Simulation summary

PbCd2ZnSe4 (space group Pm); DFT (r2SCAN); unit cell volume (Z = 1) 235.0 Å³; volume per atom 29.38 Å³
PdNiZn2 (space group Pmmm); DFT (r2SCAN); unit cell volume (4 atoms) 51.06 Å³
CdHgZn2S4 (space group P3m1); MACE-MPA-0 (machine-learned potential); unit cell volume (8 atoms) 186.7 Å³; volume per atom 23.33 Å³
Pd2Ga3 (space group P-3m1); HSE12s; unit cell volume (5 atoms) 81.05 Å³; volume per atom 16.21 Å³
TiW2CrN2 (space group P4mm); DFT (PBEsol); unit cell volume (Z = 1) 65.73 Å³
ordered Rb0.5K0.25Na0.25AuSe0.5S0.5 (space group Imm2); hybrid DFT (HSE06); unit cell volume 751.0 Å³; number of atoms in the cell 24; volume per atom 31.29 Å³
Sc2AlN3 (space group Cm); MACE-MPA-0 (machine-learned potential); unit cell volume 297.1 Å³; number of atoms in the cell 24
La3GeN (space group Pm-3m); r2SCAN+rVV10; unit cell volume (Z = 1) 125.4 Å³
WCr2Si6 (space group C222); DFT (PBEsol); unit cell volume 221.6 Å³; number of formula units Z 2
PtAt2Br2 (space group Cmmm); r2SCAN+rVV10; unit cell volume (Z = 2) 313.0 Å³; volume per atom 31.30 Å³
Sc3Co2In4 (space group P-6); DFT (r2SCAN); unit cell volume 172.3 Å³; number of atoms in the cell 9
Hf2ZrSnSe3S5 (space group P1); rev-vdW-DF2; unit cell volume (12 atoms) 290.5 Å³
Ge2Bi2Te5 (space group R3m); rev-vdW-DF2; unit cell volume (hexagonal axes) 859.6 Å³; number of formula units Z 3
ZnInSnN3 (space group Cc); r2SCAN+rVV10; unit cell volume (24 atoms) 337.2 Å³
1T-TaS2; HSE06+D3(BJ); unit cell volume 54.07 Å³; number of formula units Z 1
AgInS2 (space group Pna21); PET-OMat-S (machine-learned potential); unit cell volume (16 atoms) 404.2 Å³
Ca2SnPI3 (space group P4/mmm); PET-OMat-S (machine-learned potential); unit cell volume 241.8 Å³; number of formula units Z 1
HfZrCSe (space group P-6m2); DFT (r2SCAN); unit cell volume 129.4 Å³; number of atoms in the cell 8
Fe (space group Fm-3m); DFT (PBEsol); unit cell volume 40.23 Å³; number of atoms in the cell 4; volume per atom 10.06 Å³
AuSnInSe3 (space group Cmcm); DFT (r2SCAN); unit cell volume (24 atoms) 619.3 Å³
ICl3 (space group P-1); r2SCAN+rVV10; unit cell volume (8 atoms) 236.1 Å³; volume per atom 29.51 Å³
1T-ZrTe2 (space group P-3m1); r2SCAN+rVV10; unit cell volume (Z = 1) 92.73 Å³; volume per atom 30.91 Å³
Zr2TiAg (space group P42/mmc); DFT (PBEsol); unit cell volume 153.7 Å³; number of atoms in the cell 8; volume per atom 19.21 Å³
monoclinic Nb6C5; DFT (PBEsol); unit cell volume (Z = 2) 262.6 Å³